r²SCAN+D4 predicts that Ga5N3As2 [#160] has a unit-cell volume (hexagonal axes) of 458.3 Å³ and a number of atoms in the cell of 30.
PBEsol predicts that MoRh intermetallic [#65] has a unit-cell volume (Z = 4) of 115.4 Å³.
r²SCAN+D3(BJ) predicts that C8H6O2 [#14] has a unit-cell volume (Z = 2) of 318.0 Å³.
r²SCAN+rVV10 gives Ag2CuO4Se [#2] a unit-cell volume of 433.0 Å³ and a number of formula units Z of 4.
LDA gives magnesium zinc selenide (MgZn2Se3) [#156] a unit-cell volume (6 atoms) of 136.3 Å³.
r²SCAN predicts that ruthenium iridium sulfide (Ru3IrS8) [#148] has a unit-cell volume (hexagonal axes) of 538.9 Å³ and a number of atoms in the cell of 36.
SevenNet-0 (machine-learned potential) gives stannite-type HgCu2SiTe4 a unit-cell volume (16 atoms) of 458.6 Å³.
GFN1-xTB (tight binding) predicts that aluminum gallium arsenide (Al2GaAs3) [#1] has a unit-cell volume of 268.7 Å³ and a number of formula units Z of 2.
r²SCAN gives CsK2ScP2O8 [#164] a unit-cell volume of 206.5 Å³ and a number of atoms in the cell of 14.
LDA predicts that sodium beryllium antimonide (NaBeSb) [#194] has a unit-cell volume (Z = 2) of 129.8 Å³ and a volume per atom of 21.64 Å³.
PBEsol predicts that HfGe2Si3N8 [#166] has a unit-cell volume (hexagonal axes) of 406.4 Å³, a number of atoms in the cell of 42 and a volume per atom of 9.677 Å³.
r²SCAN predicts that La2Pt8Sn [Amm2] has a unit-cell volume of 437.8 Å³ and a number of atoms in the cell of 22.
r²SCAN predicts that thallium dysprosium telluride (TlDy3Te2) [#71] has a unit-cell volume of 351.8 Å³, a number of atoms in the cell of 12 and a volume per atom of 29.32 Å³.
MACE-MPA-0 (machine-learned potential) gives La3NiBi intermetallic [#166] a unit-cell volume (hexagonal axes) of 467.0 Å³ and a number of atoms in the cell of 15.
vdW-DF-cx gives lithium lead niobium oxide (LiPb2NbO5) [#99] a unit-cell volume of 133.7 Å³ and a number of atoms in the cell of 9.
r²SCAN+rVV10 predicts that NaHg2AlTe4 [I-42m] has a unit-cell volume (16 atoms) of 546.4 Å³.
r²SCAN predicts that lithium magnesium selenide (Li6MgSe4) [#111] has a unit-cell volume (11 atoms) of 215.3 Å³ and a volume per atom of 19.57 Å³.
r²SCAN+U gives chromium titanium oxide (CrTi2O6) [#12] a unit-cell volume of 169.4 Å³, a number of formula units Z of 2 and a volume per atom of 9.410 Å³.
r²SCAN predicts that strontium platinum gallium germanide (Sr2PtGa4Ge3) [#115] has a unit-cell volume (Z = 1) of 211.5 Å³.
r²SCAN predicts that BaCdPb [P63/mmc] has a unit-cell volume of 214.6 Å³ and a number of formula units Z of 2.
r²SCAN predicts that actinium scandium hafnium oxide (AcScHfO5) [#43] has a unit-cell volume of 1796 Å³ and a number of atoms in the cell of 128.
r²SCAN+U predicts that manganese iron oxide (MnFe3O4) [#2] has a unit-cell volume (Z = 1) of 83.52 Å³ and a volume per atom of 10.44 Å³.
r²SCAN predicts that iron silicide (Fe2Si) [#164] has a unit-cell volume (Z = 2) of 63.36 Å³.
SevenNet-l3i5+D3(BJ) (machine-learned potential) predicts that ScZnInO4 [R3m] has a unit-cell volume (hexagonal axes) of 269.6 Å³ and a number of formula units Z of 3.
r²SCAN gives zirconium cobalt germanide (Zr4Co7Ge6) [#229] a unit-cell volume (34 atoms) of 484.2 Å³.
PET-MAD-S 1.6+D3(BJ) (machine-learned potential) predicts that rutile-type SiO2 has a unit-cell volume (Z = 2) of 46.37 Å³.
r²SCAN gives AuSn4InSb4 [P2] (remark: doubtful: this method may have relaxed the cell to another structure than the given one) a unit-cell volume (10 atoms) of 279.9 Å³.
revPBE predicts that spessartine (Al2Mn3Si3O12) has a unit-cell volume (Z = 8) of 1648 Å³ and a volume per atom of 10.30 Å³.
BEEF-vdW predicts that Pd4CuGa intermetallic [#12] has a unit-cell volume (12 atoms) of 179.4 Å³.
r²SCAN gives Li2AgTl intermetallic [#225] a unit-cell volume (Z = 4) of 280.2 Å³.
LDA predicts that LaCoAl6 intermetallic [#123] has a unit-cell volume (8 atoms) of 142.8 Å³ and a volume per atom of 17.85 Å³.
PBEsol gives Ni4Mg2AsP3 [#38] a unit-cell volume of 272.2 Å³, a number of formula units Z of 2 and a volume per atom of 13.61 Å³.